Calculated properties

InS [R3m], O on S's site, site 3a at 0 0 0.5, in the growth that favours it most by r2SCAN+rVV10 with HSE06 band edges → formation energy at the VBM for charge state 0 0.75 eV, formation energy at the VBM for charge state -1 2.95 eV
InAl₃Sb₄ [No. 215], substitutional Sn impurity at the In site, in the growth that favours it most by r2SCAN+rVV10 with HSE06 band edges (remark: further charges may be stable) → formation energy at the VBM for charge state +1 -0.42 eV, formation energy at the VBM for charge state 0 1.04 eV, formation energy at the VBM for charge state -1 2.49 eV
HgCd2S3 [Cc], Cd vacancy, site 4a at 0.5 0.08 0.5, in the growth that favours it most by r2SCAN+rVV10 with HSE06 band edges (remark: further charges may be stable) → formation energy at the VBM for charge state +4 0.75 eV, formation energy at the VBM for charge state +3 0.86 eV, formation energy at the VBM for charge state +2 0.86 eV, formation energy at the VBM for charge state 0 1.90 eV, formation energy at the VBM for charge state -2 3.62 eV
Ca₂Sb₂S₅ [No. 14], missing Ca atom, site 4e at 0.33 0.23 0.17, in the growth that favours it most by r2SCAN+rVV10 with HSE06 band edges → formation energy at the VBM for charge state +2 0.96 eV, formation energy at the VBM for charge state -2 2.61 eV
monoclinic ZnAs₂, H interstitial, in the growth that favours it most by r2SCAN with HSE06 band edges → formation energy at the VBM for charge state +1 1.23 eV, formation energy at the VBM for charge state -1 2.30 eV
In2AsP [P-4m2], P on As's site, in the growth that favours it most by r2SCAN+rVV10 with HSE06 band edges → formation energy at the VBM for charge state 0 0.01 eV
orthorhombic Sb₂Se₃, substitutional Al impurity at the Sb site, site 4c at 0.25 0.25 0.44, in the growth that favours it most by r2SCAN+rVV10 with HSE06 band edges (remark: further charges may be stable; The perfect crystal gains by a distortion that a defect or a carrier set off in another calculation, so it is probably unstable at 0 K, and these numbers are for the undistorted form) → formation energy at the VBM for charge state 0 1.01 eV, formation energy at the VBM for charge state -1 1.87 eV, formation energy at the VBM for charge state -2 2.72 eV
AgMgGaSe₃ [No. 8], H interstitial, in the growth that favours it most by r2SCAN+rVV10 with HSE06 band edges → formation energy at the VBM for charge state +1 0.80 eV, formation energy at the VBM for charge state -1 2.70 eV
Mg2Cd2TeSe3 [C2], F on Te's site, in the growth that favours it most by r2SCAN+rVV10 with HSE06 band edges (remark: further charges may be stable) → formation energy at the VBM for charge state +1 -0.12 eV, formation energy at the VBM for charge state -1 3.43 eV
Ba₃Sn₂ [No. 96], substitutional Sb impurity at the Sn site, in the growth that favours it most by r2SCAN with HSE06 band edges (remark: further charges may be stable) → formation energy at the VBM for charge state +1 0.15 eV, formation energy at the VBM for charge state 0 0.89 eV
MgCdTeSe [No. 160], antisite Te on the Se sublattice, in the growth that favours it most by r2SCAN+rVV10 with HSE06 band edges (remark: Its formation energy is below zero at every Fermi level, so either the crystal takes up this defect in bulk, or a competing phase that would limit it isn't listed) → formation energy at the VBM for charge state 0 -0.35 eV
BaCl₂·H₂O [No. 62], missing Cl atom, site 4c at 0.4 0.25 0.38, in the growth that favours it most by r2SCAN with HSE06 band edges → formation energy at the VBM for charge state +1 -2.12 eV, formation energy at the VBM for charge state 0 3.07 eV, formation energy at the VBM for charge state -1 9.01 eV
Rb₂ThF₆ [No. 189], substitutional Pr impurity at the Th site, in the growth that favours it most by r2SCAN with HSE06 band edges (remark: further charges may be stable) → formation energy at the VBM for charge state +1 0.97 eV, formation energy at the VBM for charge state 0 0.10 eV, formation energy at the VBM for charge state -1 2.81 eV
ZnO [No. 186], substitutional Li impurity at the Zn site, site 2a at 0 0 0, in the growth that favours it most by r2SCAN with HSE06 band edges (remark: further charges may be stable) → formation energy at the VBM for charge state -1 2.03 eV
MgZn₇Se₈ [No. 216], antisite Zn on the Se sublattice, site 16e at 0.63 0.63 0.63, in the growth that favours it most by r2SCAN with HSE06 band edges → formation energy at the VBM for charge state +2 -0.07 eV, formation energy at the VBM for charge state +1 1.26 eV, formation energy at the VBM for charge state 0 2.85 eV, formation energy at the VBM for charge state -1 5.05 eV, formation energy at the VBM for charge state -2 7.93 eV
anorpiment (As₂S₃) [No. 2], substitutional P impurity at the S site, site 2i at 0.31 0.78 0.62, in the growth that favours it most by r2SCAN+rVV10 with HSE06 band edges → formation energy at the VBM for charge state +1 1.05 eV, formation energy at the VBM for charge state 0 1.92 eV, formation energy at the VBM for charge state -1 3.10 eV
cubic KY₃F₁₀, F self-interstitial, in the growth that favours it most by r2SCAN with HSE06 band edges → formation energy at the VBM for charge state +1 0.22 eV, formation energy at the VBM for charge state 0 1.33 eV, formation energy at the VBM for charge state -1 3.06 eV
Li2HPO3·H2O [P21/c], Li vacancy, site 4e at 0.31 0.16 0.44, in equilibrium with the phases into which the crystal would decompose by r2SCAN+rVV10 with HSE06 band edges (remark: further charges may be stable) → formation energy at the VBM for charge state 0 2.31 eV, formation energy at the VBM for charge state -1 4.62 eV
Zn₃WN₄ [No. 31], N self-interstitial, in equilibrium with the phases into which the crystal would decompose by r2SCAN with HSE06 band edges (remark: further charges may be stable) → formation energy at the VBM for charge state -3 13.96 eV
kermesite (Sb₂OS₂), missing Sb atom, site 2i at 0.33 0.85 0.59, in the growth that favours it most by r2SCAN+rVV10 with HSE06 band edges (remark: further charges may be stable) → formation energy at the VBM for charge state +1 0.56 eV, formation energy at the VBM for charge state 0 2.18 eV, formation energy at the VBM for charge state -1 2.80 eV, formation energy at the VBM for charge state -3 4.87 eV
MgBeSe₂ [No. 122], Se self-interstitial, in the growth that favours it most by r2SCAN with HSE06 band edges (remark: further charges may be stable) → formation energy at the VBM for charge state +2 1.08 eV, formation energy at the VBM for charge state 0 1.98 eV, formation energy at the VBM for charge state -1 5.19 eV, formation energy at the VBM for charge state -2 8.70 eV
Na₂Cu₄S₃ [No. 12], substitutional Er impurity at the Na site, site 4i at 0.17 0 0.34, in the growth that favours it most by r2SCAN with HSE06 band edges (remark: further charges may be stable) → formation energy at the VBM for charge state 0 1.95 eV
tetragonal Cu₂S, H interstitial, in the growth that favours it most by r2SCAN with HSE06 band edges → formation energy at the VBM for charge state -1 3.07 eV
In4As3P [Pmm2], Tm on In's site, site 1b at 0 0.5 0.02, in the growth that favours it most by r2SCAN+rVV10 with HSE06 band edges → formation energy at the VBM for charge state 0 1.74 eV